Computed values

Formula, Symmetry, System, Method, Remark, Result
(010)-oriented orthorhombic GeSe2Sn surface, #26, "Sn-terminated, with 2 Se beneath", r2SCAN+rVV10, -, "surface relaxation Δz of the outer Sn atoms (relative to the slab center, outward positive) -0.41 Å"
tetragonal Au4RuSc5, #123, -, DFT-PBEsol, -, average volume per atom 18 Å³/atom
(102)-oriented tetragonal CdMgTe4Zn2 surface, #121, "CdMgTe4Zn2-terminated, with CdMgTe4Zn2 beneath, from the bulk band edges", DFT-HSE06, -, surface electron affinity (EA) 3.6 eV
hexagonal AgAlO2, #194, "+1.5% biaxial strain in the (11-20) plane, other dimensions held", GAM, -, strain energy 5.599 meV per atom; mean biaxial stress (tension positive) 5.054 GPa
orthorhombic Al2La3, #71, -, DFT-r2SCAN, -, volume-normalized absorption cross section of a small nanosphere in water (400–700 nm) 16 μm²/μm³; volume-normalized absorption cross section of a small nanosphere in water (700–1350 nm) 4.5 μm²/μm³
PbHg2S3, Cc, -, DFT-r2SCAN, -, strong optical absorption onset E_onset at 10 μm⁻¹ 1.802 eV; R(589 nm) 32.53 %; RI at 589 nm 3.415; imaginary refractive index (589 nm) 0.868; RI at 193 nm 1.711; imaginary refractive index (193 nm) 1.542
monolayer BiOCl on Pt(110), -, -, r2SCAN+rVV10, -, Wad (unrelaxed) 0.738 J/m^2; equilibrium interlayer distance deq 2.288 Å; contact work function 5.350 eV; change in E_vac after adding the 2D layer -0.555 eV
c-In2O3, -, Ge-N pair (GeIn–NO), DFT-HSE06, the host may rearrange around Ge_In–N_O(+5); Ge_In–N_O(+5) may not be converged, (3+/5+) defect level above the top of the valence band 0.52 eV; (3+/5+) defect level below the bottom of the conduction band 2.08 eV
chalcopyrite MgP2Si, -, -, DFT-r2SCAN, -, square root of the 1D mean-square displacement of Mg at 0 K 6.0 pm; square root of the 1D mean-square displacement of Mg at 300 K 10.6 pm; square root of the 1D mean-square displacement of Si at 0 K 4.8 pm; square root of the 1D mean-square displacement of Si at 300 K 8.1 pm; square root of the 1D mean-square displacement of P at 0 K 5.0 pm; square root of the 1D mean-square displacement of P at 300 K 8.7 pm
orthorhombic Ag3Ga, #59, -, DFT-r2SCAN, -, average Bader volume of Ag 17.4 Å3; average Bader volume of Ga 15.5 Å3
rhombohedral Ca2Rh3Sb, #166, -, DFT-r2SCAN, -, stiffness matrix element C11 189 GPa; stiffness matrix element C12 65.3 GPa; stiffness matrix element C13 85.7 GPa; stiffness matrix element C33 223 GPa; stiffness matrix element C44 40.3 GPa; stiffness matrix element C14 13.6 GPa
CuAsTe, Pnma, -, DFT-r2SCAN, without LO-TO splitting, highest-frequency Γ mode without LO–TO splitting 245 cm⁻¹
Hf2TiPd, P4/mmm, -, DFT-r2SCAN, -, DOS at the Fermi level 0.74 per eV per atom
BaCu3, R-3m, -, DFT-r2SCAN, -, electron-phonon resistivity at 300 K 21 micro-ohm cm
ScHfPd4Ga2, P-6m2, "Zr substituting for Hf, 1 in 4", DFT-HSE06, -, energy of substitution 0.0 eV
tetragonal OSn2Sr2Y2, #139, -, DFT-r2SCAN, -, spectral position of the reflectivity minimum 650 nm; R at the reflectance dip 35 %
Nb10ZnAl4, P2/m, (100) surface, DFT-r2SCAN, -, specific surface energy 2.4 J/m^2
monoclinic Se2Si, #15, -, DFT-HSE06, -, theoretical min. direct gap 1.780 eV
triclinic I6K3O18Sc, #2, -, DFT-r2SCAN, -, O 2p electron count per atom (filled states) 5.0; occupied O 2p band center relative to the valence band maximum -2.20 eV
tetragonal AlB2Ir5Mg2, #127, -, DFT-r2SCAN, -, magnesium electric field gradient (Vzz) -0.48 ×10²¹ V/m²; Mg quadrupolar asymmetry parameter ηQ 0.75; magnitude of e²qQ/h at the Mg site 2.33 MHz; highest nuclear quadrupole resonance frequency of magnesium 0.643 MHz; aluminum electric field gradient (Vzz) 1.13 ×10²¹ V/m²; Al quadrupolar asymmetry parameter ηQ 0.00
NbVO4, P2/c, at 600 K, r2SCAN+U, -, a-axis κph within one 100 nm crystallite 4.2 W/(m·K); intragranular κ_lat along the b axis (grain size 100 nm) 3.3 W/(m·K); c-axis lattice thermal conductivity of a single 100 nm grain 5.4 W/(m·K)
Rb3AuO(100)/MgS(100) junction, -, -, r2SCAN+rVV10, -, work of separation W_sep 0.66 J/m^2; closest atomic contact across the interface 1.89 Å; interface dipole -2.40 eV
"ZnTe(110)/ferroelectric orthorhombic ZrO2(110) junction, coincidence cell 2", -, -, r2SCAN+rVV10, -, work of separation W_sep 0.681 J/m^2; closest atomic contact across the interface 1.93 Å; interface dipole 1.62 eV
monoclinic GaInO4Zn, #10, "Al-N pair (AlZn–NO), an ordered alloy", DFT-HSE06, Al_Zn–N_O(+5) has rearranged away from the named sites; Al_Zn–N_O(+5) may not be converged; the host may rearrange around Al_Zn–N_O(+5), (1+/5+) defect level above the top of the valence band 0.57 eV; (1+/5+) defect level below the bottom of the conduction band 2.42 eV